| Formula | Symmetry | Method | Result |
|---|---|---|---|
| In2GaAl2Sb5 | I-4m2, No. 119 | r2SCAN+D3(BJ) | unit-cell volume 620.9 Å³; number of formula units Z 2 |
| barium zinc oxide (BaZnO2) | P3121, No. 152 | MACE-MPA-0 (machine-learned potential) | volume of the conventional unit cell 211.7 Å³; number of atoms in the cell 12 |
| Y3ReB7 | Cmcm, No. 63 | CHGNet 0.3.0 (machine-learned potential) | cell volume V 523.6 Å³; number of atoms in the cell 44 |
| ordered Cd0.75Zn0.25S | Pmm2, No. 25 | vdW-DF-cx | cell volume V 190.5 Å³; number of atoms in the cell 8 |
| Fe2Au6Ag | C2/m, No. 12 | EAM (force field) | unit cell volume 281.7 Å³; number of formula units Z 2 |
| LiNiSi2 | Cmcm, No. 63 | LDA | volume of the conventional unit cell (16 atoms) 212.9 Å³ |
| HfNb2Se5Te | Cm, No. 8 | rVV10 | unit cell volume (18 atoms) 441.1 Å³ |
| ordered Mg0.25Hg0.25Zn0.5Te0.75Se0.25 | Cm, No. 8 | r²SCAN | volume of the unit cell (16 atoms) 476.5 Å³; volume per atom 29.78 Å³ |
| MgNi3B | Pm-3m | r²SCAN | unit cell volume 56.00 Å³; number of atoms in the cell 5; volume per atom 11.20 Å³ |
| LiAlHf2O6 | Pmm2 | SevenNet-0 (machine-learned potential) | unit cell volume 129.6 Å³; number of formula units Z 1 |
| Ca2LaInSeS3 | Pm, No. 6 | MACE-MPA-0+D3(BJ) (machine-learned potential) | unit cell volume (8 atoms) 200.4 Å³ |
| V2Sn | I4/mmm, No. 139 | r²SCAN | unit cell volume 94.24 Å³; number of atoms in the cell 6 |
| Ti2NbVO8F2 | Cm, No. 8 | HSE06 | unit-cell volume (28 atoms) 421.3 Å³; volume per atom 15.05 Å³ |
| MgCd4O5 | I4/m, No. 87 | PBEsol | cell volume 247.7 Å³; number of formula units Z 2; volume per atom 12.38 Å³ |
| Bi5Sb3 | R3m | MACE-MPA-0 (machine-learned potential) | unit cell volume (hexagonal axes) 849.7 Å³; number of formula units Z 3 |
| GdY5 | Amm2, No. 38 | PBEsol | unit cell volume 374.7 Å³; number of atoms in the cell 12 |
| Cs2RbSn2I7 | I4/mmm | r2SCAN+rVV10 | unit cell volume 1168 Å³; number of atoms in the cell 24 |
| Mn4Cu2Ga3 | P-6m2, No. 187 | r²SCAN | cell volume 251.5 Å³; number of atoms in the cell 18 |
| Gd3GaC | Pm-3m, No. 221 | HSE06 | unit cell volume 119.7 Å³; number of atoms in the cell 5 |
| CdMgSSe | R3m | HSE06 | unit cell volume (hexagonal axes, 24 atoms) 618.7 Å³ |
| WMoRe2B2 | Fmm2, No. 42 | r²SCAN | cell volume V 283.4 Å³; number of formula units Z 4 |
| SnPbGe2Bi4Te10 | P1, No. 1 | PBEsol | cell volume V (Z = 1) 588.2 Å³; volume per atom 32.68 Å³ |
| CuY2ScN | P4/mmm | PBEsol | conventional cell volume (5 atoms) 95.66 Å³ |
| LiMgPtPb | F-43m | r²SCAN | unit cell volume (Z = 4) 286.1 Å³ |